According to r²SCAN, MgNi2Ga2 (No. 164) has a unscreened plasma energy of free electrons of 5.98 eV, a least unscreened plasma energy over polarisations of 5.84 eV, a lowest plasmon of 14.40 eV, a plasmonic quality −ε1/ε2 at 633 nm of 0.25, a sunlight absorbed by an opaque piece of 42 % and a daylight through a 10 nm film of 46 %.
At the r2SCAN with HSE06 band edges level, a Cl_O center in AgCu3O2 (No. 166) (remark: further charges may be stable) shows a zero phonon line (hole capture at charge 0) of 1.07 eV, a relaxation energy (hole capture at charge 0) of 0.10 eV, a mean phonon energy (hole capture at charge 0) of 29 meV, a classical barrier to nonradiative capture (hole capture at charge 0) of 2.27 eV, an emission peak if radiative (hole capture at charge 0) of 0.97 eV and an emission width at 300 K (hole capture at charge 0) of 0.18 eV.